DFT results

## Hf3Pt12Sn [P4/mmm]
r2SCAN results
states at Fermi level with spin-orbit coupling: 0.12 per eV per atom

## orthorhombic Ba₂CaMnN₄ [Pbca]
r2SCAN results
states at the Fermi level per eV per atom of its element (Ba 5d): 0.12
states at the Fermi level per eV per atom of its element (Ca 3d): 0.065
states at the Fermi level per eV per atom of its element (Mn 3d): 0.98
states at the Fermi level per eV per atom of its element (N 2p): 0.26

## Ca2PtSi2 [C2/m]
r2SCAN results
nearest neighbours (Si–Si): 2.43 Å
nearest neighbours (Pt–Si): 2.47 Å
nearest neighbours (Ca–Si): 3.02 Å

## TiGe₂(010) deposited on TmMg(100)
r2SCAN+rVV10 results
work of separation: 3.00 J/m²
shortest distance across: 2.69 Å
contact potential: 1.58 eV

## hexagonal LaNi₃Pt₂ [P6/mmm]
r2SCAN results
mean interband ε2 from 800 to 2500 nm: 42

## amorphous AlHfO (atomic ratio Al:Hf:O = 25:12.5:62.5), substitutional selenium on the oxygen site (Se_O), averaged over sites
HSE06 results
remark: this method failed its lab check; a learned potential made the glass; the carrier often lies away from the defect
transition level above valence band (0/-1): 5.04 eV
transition level below conduction band (0/-1): 0.69 eV

## rhombohedral BaCaS₂ [R3̄m]
r2SCAN+rVV10 results
highest phonon frequency: 311 cm-1
highest longitudinal phonon frequency at gamma: 311 cm-1
mean phonon frequency: 165 cm-1
Debye temperature of the mean phonon frequency: 316 K
widest phonon gap: 0 cm-1
zero point energy: 30.6 meV/atom

## junction between GaAs₁₋ₓPₓ (x = 0.625) and AlP, (001) orientation, at the in-plane lattice constant of In₀.₀₆₂₅Al₀.₉₃₇₅P
HSE06 + spin-orbit coupling results
electron barrier from the first layer into the second: -0.650 eV
hole barrier from the first layer into the second: 0.848 eV
calculated first layer's gap: 2.005 eV
calculated second layer's gap: 2.204 eV

## triclinic K₆InP₃ [P1]
r2SCAN+rVV10 results
energy above hull: 0.0 meV/atom
cohesive energy: 2.37 eV/atom
density: 2.30 g/cm³

## tetragonal NiRhCo₈ [P4/m]
BLYP results
energy of formation: 0.02 eV/atom

## monoclinic BiCrF₅ [C2/c]
r2SCAN+U results
mean electron mass: 2.00 m_e

## trigonal NaLiHfF₆ [P312]
PBEsol results
lowest optical phonon at the zone centre (negative if imaginary): 106.0 cm⁻¹
mean electronic relative permittivity: 2.195
long-wavelength refractive index (mean over directions): 1.481
birefringence (extraordinary less ordinary index): 0.009

## orthorhombic ZnGaON [Pmc2₁], evaluated at temperature T = 600 K
r2SCAN results
lattice thermal conductivity (a): 19 W/(m K)
lattice thermal conductivity (b): 14 W/(m K)
lattice thermal conductivity (c): 17 W/(m K)

## LaMg4Ag2 [P42/mnm]
r2SCAN results
phonon-limited resistivity at 300 K along the best direction in r2SCAN, with any correction for spin-orbit coupling: 19.62 μΩ cm

## orthorhombic Mg₆In₅Sn [Immm]
r2SCAN results
elastic constant (C44): 14.4 GPa
elastic constant (C55): 20.8 GPa
elastic constant (C66): 14.1 GPa

## gamma′-Fe₃PtN
r2SCAN results
shear modulus: 72.9 GPa
Young's modulus: 197 GPa
Poisson ratio: 0.35
density: 11 g/cm³
hydrostatic bulk modulus: 218 GPa
universal anisotropy index: 0.08

## BaSiP2O8 [C2/m]
PBEsol results
remark: doubtful
hole mass (harmonic mean over directions): 2.110 m_e

## cubic CaLaMgSn [F4̄3m]
r2SCAN results
bulk modulus: 40 GPa

## Ge(110)/CuInS₂(110) interface
r2SCAN+rVV10 with dielectric-dependent hybrid r2SCAN band edges results
remark: not checked against measurements
valence offset (film less substrate): 1.00 eV
conduction offset (film less substrate): 0.46 eV

## rhombohedral Na₂TlPbCl₆ [R3]
r2SCAN+rVV10 results
calculated least direct gap: 0.41 eV
calculated band gap with spin-orbit coupling: 0.26 eV

## Tl3Zn2CrF9 [C2/m]
r2SCAN+U results
energy above hull: 27 meV/atom
density: 7.42 g/cm³
formation energy with spin-orbit coupling: -2.336 eV/atom

## CaMgP [I4/mmm]
r2SCAN results
bulk modulus: 60 GPa

## CsOH·2H2O [Pca21], Pr on Cs's site, site 4a at 0.08 0.06 0
r2SCAN with HSE06 band edges results
remark: further charges may be stable; 4f levels left out
transition level above valence band (+2/0): 5.43 eV
transition level below conduction band (+2/0): 1.00 eV

## orthorhombic FeBr₂ [Pnnm]
r2SCAN+U+rVV10 results
density: 4.86 g/cm³
experimental value: FeBr2 (phase not stated): density = 4.636 g/cm³ (298 K, hexagonal crystals)

## amorphous SiAlZrON (14.9 at.% Si, 14.5 at.% Al, 9.8 at.% Zr, 40.8 at.% O and 20.1 at.% N)
r2SCAN with HSE06's shift results
remark: a learned potential made the glass
calculated Tauc gap: 4.03 eV
refractive index at 633 nm: 1.954

## rhombohedral BaSb₂B₂O₇ [R32], substitutional potassium on the barium site (K_Ba), defect formation energy minimized over growth conditions
r2SCAN with HSE06 band edges results
remark: further charges may be stable
formation energy with Fermi level at valence band top (charge 0): 2.62 eV
formation energy with Fermi level at valence band top (charge -1): 3.14 eV

## triclinic Ag₂InAsS₄ [P1]
r2SCAN shifted to the HSE06 gap results
refractive index at 589 nm (nearly perpendicular to the bc plane): 3.10
refractive index at 589 nm (nearly perpendicular to the ac plane): 3.39
refractive index at 589 nm (at 6° from c): 3.49

## orthorhombic Ca₂CuSe₃ [Pnma]
r2SCAN results
density: 4.42 g/cm³
energy above competing phases: 126 meV/atom
cohesive energy: 4.10 eV/atom
states at Fermi level: 0.57 per eV per atom

## rhombohedral Pt₃AlO₈ [R3̄m]
r2SCAN+rVV10 results
unscreened plasma energy of free electrons: 0.66 eV
least unscreened plasma energy over polarisations: 0.39 eV
lowest plasmon: 8.88 eV
sunlight absorbed by an opaque piece: 80 %
daylight through a 10 nm film: 86 %
width of hyperbolic range: 0.00 eV

## Rb2KBi2 [C2/c]
r2SCAN+rVV10 results
volume: 43.9 Å³/atom

## rhombohedral Sr₆CaZr(BO₃)₆ [R3̄], oxygen vacancy defect (Vac_O), at (0.01, 0.26, 0.19), Wyckoff 18f, defect E_form minimized over allowed chemical potentials
r2SCAN with HSE06 band edges results
formation energy with Fermi level in mid gap: 0.59 eV

## triclinic Bi₃In₄S₁₀ [P1̄], substitutional chlorine on the sulfur site (Cl_S), Wyck. 2i, x/a = 0.38, y/b = 0.46, z/c = 0.67
DD-RSH-CAM results
remark: further charges may be stable
transition level above valence band (+1/0): 1.63 eV
transition level below conduction band (+1/0): 0.00 eV